DFT-r2SCAN predicts that V7O13 (P-1) has a saturation magnetisation μ_0M_s of 0.53 T and a degree of spin polarisation at the Fermi energy of 100 %.